Compound  Symmetry  Functional  Result
AlPd<sub>2</sub>HfSr  I-4m2, tetragonal  rVV10  unit cell volume (Z = 2) 223.9 Å³
Sn<sub>2</sub>Al<sub>2</sub>CuP<sub>5</sub>  C2, monoclinic  r²SCAN+rVV10  unit cell volume (Z = 8) 1723 Å³
Ru<sub>2</sub>Y<sub>5</sub>O<sub>12</sub>  C2/m, monoclinic  r²SCAN  unit cell volume 497.4 Å³; number of formula units Z 2
ThNiIn  P-62m  MACE-MPA-0 (machine-learned potential)  unit cell volume 195.3 Å³; number of formula units Z 3
NaAl2TaN4  R-3m  r²SCAN  unit cell volume (hexagonal axes) 274.1 Å³; number of formula units Z 3; volume per atom 11.42 Å³
Sn<sub>5</sub>Mg  R32, rhombohedral  rev-vdW-DF2  unit cell volume (hexagonal axes) 473.3 Å³; number of atoms in the cell 18; volume per atom 26.29 Å³
Sc<sub>7</sub>N  P6<sub>3</sub>/mmc, hexagonal  r²SCAN  unit cell volume 685.4 Å³; number of formula units Z 4
W<sub>3</sub>MoTe<sub>8</sub>  Pm, monoclinic  rVV10  unit cell volume 323.9 Å³; number of atoms in the cell 12
BeYC  P4/nmm, tetragonal  r²SCAN  unit cell volume 80.82 Å³; number of atoms in the cell 6; volume per atom 13.47 Å³
Cu<sub>15</sub>O<sub>8</sub>  R-3m, rhombohedral  r²SCAN  unit cell volume (hexagonal axes) 877.0 Å³; number of formula units Z 3; volume per atom 12.71 Å³
Al<sub>2</sub>InSb<sub>2</sub>As  Imm2, orthorhombic  PBEsol  unit cell volume (Z = 2) 344.8 Å³
β-ZnP2  P21/c  r²SCAN  unit cell volume (24 atoms) 471.1 Å³; volume per atom 19.63 Å³
GaAlSc  Imma, orthorhombic  PET-OMAD-S (machine-learned potential)  unit cell volume (Z = 4) 206.3 Å³; volume per atom 17.20 Å³
RuNiLaSi<sub>2</sub>  P4/nmm, tetragonal  PBEsol  unit cell volume (10 atoms) 164.2 Å³
Cd<sub>3</sub>PbCs<sub>4</sub>Cl<sub>12</sub>  Im-3m, cubic  r²SCAN+rVV10  unit cell volume (Z = 2) 1202 Å³
NiAs-type CuSn  P6<sub>3</sub>/mmc, hexagonal  r²SCAN  unit cell volume 74.35 Å³; number of formula units Z 2
ScSi<sub>2</sub>  Cmcm, orthorhombic  r²SCAN+SOC  unit cell volume (12 atoms) 201.8 Å³; volume per atom 16.82 Å³
PdTe<sub>2</sub>  Pa-3, cubic  r²SCAN  unit cell volume 296.3 Å³; number of atoms in the cell 12
fcc La  -  MACE-MPA-0 (machine-learned potential)  unit cell volume 147.2 Å³; number of atoms in the cell 4; volume per atom 36.81 Å³
NbYS<sub>4</sub>  I4<sub>1</sub>/a, tetragonal  MACE-MPA-0+D3(BJ) (machine-learned potential)  unit cell volume 527.5 Å³; number of atoms in the cell 24
zinc-blende ZnSe  F-43m, cubic  AM05  unit cell volume (8 atoms) 179.1 Å³; volume per atom 22.39 Å³
Ba2AsSe  I41/amd  r²SCAN  unit cell volume (Z = 8) 1227 Å³; volume per atom 38.33 Å³
AmAl<sub>2</sub>Br<sub>8</sub>  P2/c, monoclinic  r²SCAN+rVV10  unit cell volume 702.7 Å³; number of formula units Z 2
AlB<sub>2</sub>N<sub>3</sub>  Imm2, orthorhombic  PET-MAD-S 1.6+D3(BJ) (machine-learned potential)  unit cell volume (12 atoms) 86.04 Å³